Task: estimate the r²SCAN with spin–orbit coupling result for conduction electrons in Ag2ZnSnTe2S2 (Fmm2, No. 42) (remark: The undoped crystal's own electrons and holes change the coefficient by 10 μV/K or more up to 10¹⁹ per cm³ at 300 K, up to 10²⁰ at 600 K and up to 10²⁰ at 900 K, and the second set's often at heavier doping and lower temperature too. Those values, of which some even have their sign reversed, hang on the overlap, and on giving electrons and holes the same relaxation time. r2SCAN can close a real gap. HSE06 gives these bands a gap of 0.24 eV).
Answer: maximum PF/τ at 300 K 4.0 ×10¹⁰ W/(m K² s), maximum PF/τ at 600 K 14 ×10¹⁰ W/(m K² s) and maximum PF/τ at 900 K 26 ×10¹⁰ W/(m K² s)

Task: estimate the DFT-PBEsol result for YAuCuIn(110) surface (F-43m, No. 216) (9.5 Å film).
Answer: N(E) within ~0.2 eV of EF 0.533 states/eV per atom

Task: estimate the r²SCAN+rVV10 with HSE06 band edges result for Fm-3m Co(110) on F-43m AlSb(110) (remark: this method failed a lab check: a barrier's change between two metals on one substrate).
Answer: n-type Schottky barrier 1.06 eV and p-type Schottky barrier 0.498 eV

Task: estimate the r²SCAN with spin–orbit coupling result for holes in In7AlSb8 (F-43m) (remark: The undoped crystal's own electrons and holes change the coefficient by 10 μV/K or more up to 10¹⁸ per cm³ at 300 K, up to 10¹⁹ at 600 K and up to 10¹⁹ at 900 K, and the second set's often at heavier doping and lower temperature too. Those values, of which some even have their sign reversed, hang on the gap, and on giving electrons and holes the same relaxation time. r2SCAN usually makes a gap too narrow. HSE06 gives these bands a gap of 0.38 eV).
Answer: Seebeck coefficient at 300 K and a carrier concentration of 1e+18 cm⁻³ 361 μV K⁻¹, Seebeck coefficient at 300 K and a carrier concentration of 1e+19 cm⁻³ 222 μV K⁻¹, Seebeck coefficient at 300 K and a carrier concentration of 1e+20 cm⁻³ 76 μV K⁻¹ and Seebeck coefficient at 300 K and a carrier concentration of 1e+21 cm⁻³ 25 μV K⁻¹

Q: What does r²SCAN+rVV10 with HSE06 band edges give for interstitial Cu in chalcopyrite CuGaTe2 (I-42d) (in the growth that favours it most)?
A: The formation energy (charge +1, Fermi level at VBM) is 0.83 eV, the formation energy (charge 0, Fermi level at VBM) is 2.05 eV, the formation energy (charge -1, Fermi level at VBM) is 3.28 eV and the formation energy (charge -3, Fermi level at VBM) is 6.86 eV.

Q: What does DFT (r2SCAN) give for Ni2Sb3Te (Pm)?
A: The DOS(EF) (with SOC) is 0.43 per eV per atom.

Q: What does DFT (r2SCAN) give for SrInGa (Imm2, No. 44)?
A: The absorption cross section per unit volume of a small sphere in water from 400 to 700 nm is 10 μm²/μm³ and the absorption cross section per unit volume of a small sphere in water from 700 to 1350 nm is 3.8 μm²/μm³.

Q: What does r²SCAN+rVV10 give for HgSnSe (Cmme, No. 67)?
A: The Bader partial charge averaged over Hg sites is -0.01 e, the Bader partial charge averaged over Sn sites is 0.90 e and the Bader partial charge averaged over Se sites is -0.88 e.